Computed values

Ba4Nb2WO12 (R3m) | r²SCANh | net moment: 0.00 μB/atom
Mg2NiPt (I4/mmm) | r²SCAN | field gradient Vzz (Mg): -0.45 ×10²¹ V/m² | field gradient's asymmetry (Mg): 0.00 | quadrupole coupling size (Mg): 2.15 MHz | highest NQR line (Mg): 0.645 MHz | field gradient Vzz (Ni): 0.80 ×10²¹ V/m² | field gradient's asymmetry (Ni): 0.00
FeRhTeO6 (P4_2nm) | r²SCAN+U and HSE06 | static permittivity: 12.8
CuCd2GaTe4 (I-42m) | r²SCAN (remark: without LO-TO splitting) | top optical phonon: 190 cm-1
Na2FeF6 (I4/mmm) | r²SCAN+U | energy above hull: 81 meV/atom | density: 3.22 g/cm³
LaPt4Si (Cmcm) | r²SCAN | unscreened plasma energy of free electrons: 3.49 eV | least unscreened plasma energy over polarisations: 2.66 eV | lowest plasmon: 20.40 eV | sunlight absorbed by an opaque piece: 42 % | daylight through a 10 nm film: 21 % | width of hyperbolic range: 0.00 eV
TiSn3S7Se (R3m), +2% strain along [0001], no Poisson relaxation | WC | calculated smallest direct gap: 0.455 eV
AuRhSnSe3 (Cmcm) | r²SCAN | bulk modulus: 73 GPa
Ba3ZnON2 (P4/mmm), C substituting for N (C_N) | r²SCAN with HSE06 band edges | emission width at 300 K (hole capture at charge -1): 0.39 eV
Rh (111)/NaCl (110) (rock salt type) stack | r²SCAN+rVV10 (remark: this method failed a lab check: a work of adhesion's change between two substrates) | work of separation: 0.67 J/m² | work of adhesion (at most twice the metal's surface energy): 0.67 J/m² | contact angle: 138 degrees
YIn5O2 (P-3m1) | r²SCAN | net moment: 0.00 μB/atom
SrMoO3 (P21/m) | r²SCAN+U | hydrostatic bulk modulus: 176 GPa
YMoSi (P4/nmm) | r²SCAN+rVV10 | density of states within about 0.2 eV of the Fermi level: 0.549 states/eV per atom | spin polarisation near the Fermi level: -39.75 % | largest spin moment on one atom: 0.178 μB
MnFeCl6 (C2/m) | r²SCAN+U+rVV10 shifted to the HSE06 gap | calculated onset above band gap: 0.46 eV | onset of direct absorption at 10 per μm: 2.29 eV | direct absorption at 589 nm: 2.2 per μm | efficiency of an ideal solar cell 0.5 μm thick by direct absorption: 16.9 %
KGdCdTe3 (Cmcm) | r²SCAN+rVV10 | hole mass (along a): 0.24 m_e | hole mass (along c): 1.7 m_e | hole mass (along b): 1.7 m_e
ThRhGa (P-62m) | PBEsol with spin–orbit coupling | root mean square Fermi speed: 0.37 ×10⁶ m/s | coupling weighted logarithmic mean phonon energy: 12 meV | coupling weighted root mean square phonon energy: 14 meV | lambda times mean square phonon energy: 74 meV² | phonon energy below which half of lambda lies: 13 meV | highest phonon energy: 26 meV
MgPt2Ni (Cmmm), +6.75% [010]/[100] shear strain | r²SCAN | lowest optical phonon at the zone centre (negative if imaginary): 63.04 cm⁻¹
Hf2Co2Zn3 (C2/m) | r²SCAN with spin–orbit coupling | orbital moments (spins along b, Co): 0.052 μB
Zr4PN2 (Cmcm) | r²SCAN | plasma frequency: 3.24 eV | rms Fermi velocity: 3.97 ×10⁵ m/s | resistivity times mean free path: 20.0 ×10⁻¹⁶ Ω m² | lowest plasma frequency: 2.63 eV | highest plasma frequency: 3.97 eV | resistivity times mean free path along best axis: 13.2 ×10⁻¹⁶ Ω m²
K3TlMn2Br9 (P-3m1) | HSE06 | sizes of the largest moments within atomic spheres (Mn): 4.43 μB | sizes of the largest moments within atomic spheres (Tl): 0.21 μB
Ag2HgSnS4 (I-42m) | r²SCAN+rVV10 | electron density of states mass: 0.076 m_e | effective density of conduction states at 300 K: 5.3e+17 per cm³ | distance to the next conduction band: 2.56 eV | hole mass: 0.77 m_e | hole density of states mass: 1.5 m_e | effective density of valence states at 300 K: 4.7e+19 per cm³
Rb2CoPd2S4 (Fmmm) | r²SCAN+rVV10 | electron density of states mass: 2.2 m_e | effective density of conduction states at 300 K: 8.3e+19 per cm³ | distance to the next conduction band of its spin: 0.08 eV | hole mass: 24 m_e | hole density of states mass: 12 m_e | effective density of valence states at 300 K: 1e+21 per cm³
Pd3AgZn12 (P4/mmm) | r²SCAN | width of hyperbolic range: 0.00 eV | mean interband ε2 from 800 to 2500 nm: 14
a-(ZrO2)0.503(SiO2)0.272(HfO2)0.178(La2O3)0.047 | r²SCAN+rVV10 (remark: a learned potential made the glass) | Cahill-Pohl minimum thermal conductivity at 300 K: 0.99 W/(m K) | Cahill-Pohl minimum thermal conductivity at high temperature: 1.1 W/(m K) | longitudinal speed of sound: 5.35 km/s | transverse speed of sound: 2.86 km/s